Within EAM (force field), WPb<sub>2</sub> in P6<sub>2</sub>22, no. 180 is found to have a unit cell volume of 233.5 Å³ and a number of formula units Z of 3.

Ti6Ir7Ga16 in Fm-3m was studied in r²SCAN, where its unit cell volume (Z = 4) equals 1783 Å³ and its volume per atom equals 15.37 Å³.

Within r2SCANh, Ba<sub>7</sub>Mo<sub>4</sub>O<sub>19</sub> in C2/m, no. 12 is found to have a unit cell volume (60 atoms) of 883.2 Å³.

Within GGA-PBEsol, NaInSe<sub>2</sub> in R-3m, no. 166 is found to have a unit cell volume (hexagonal axes, Z = 3) of 285.7 Å³ and a volume per atom of 23.80 Å³.

Within r2SCAN+rVV10, alpha-NaOH is found to have a unit cell volume of 122.5 Å³ and a number of formula units Z of 4.

Within r²SCAN, V2CGe in P63/mmc is found to have a unit cell volume of 93.87 Å³ and a number of formula units Z of 2.

Within r2SCAN+rVV10, MgCo<sub>2</sub>O<sub>4</sub> in Cmcm, no. 63 is found to have a unit cell volume of 236.7 Å³ and a number of atoms in the cell of 28.

Within HSE06, MgAl<sub>2</sub>O(BO<sub>3</sub>)<sub>2</sub> in R-3, no. 148 is found to have a unit cell volume (hexagonal axes, 36 atoms) of 418.7 Å³ and a volume per atom of 11.63 Å³.

Cd<sub>4</sub>SeS<sub>3</sub> in R3m, no. 160 was studied in r2SCAN+rVV10, where its unit cell volume (hexagonal axes) equals 620.2 Å³, its number of formula units Z equals 3 and its volume per atom equals 25.84 Å³.

ZrNBr in Pmmn was studied in r2SCAN+D4, where its unit cell volume (6 atoms) equals 131.0 Å³ and its volume per atom equals 21.83 Å³.

Within r²SCAN, SrIn<sub>3</sub> in Cmcm, no. 63 is found to have a unit cell volume (16 atoms) of 460.5 Å³.

SiC<sub>3</sub> in P-4m2, no. 115 was studied in GGA-PBEsol, where its unit cell volume equals 31.79 Å³ and its number of formula units Z equals 1.

Ga2PAs in R-3m was studied in GFN1-xTB (tight binding), where its unit cell volume (hexagonal axes) equals 585.8 Å³ and its number of formula units Z equals 6.

Within MACE-MPA-0 (machine-learned potential), TiO<sub>2</sub> in Pnma, no. 62 (remark: doubtful) is found to have a unit cell volume of 207.3 Å³, a number of atoms in the cell of 12 and a volume per atom of 17.28 Å³.

Within PET-OMat-S (machine-learned potential), rock-salt NbC in Fm-3m, no. 225 is found to have a unit cell volume (8 atoms) of 91.40 Å³.

IrCoGeSi in P2<sub>1</sub>, no. 4 was studied in GGA-PBEsol, where its unit cell volume (8 atoms) equals 101.5 Å³ and its volume per atom equals 12.69 Å³.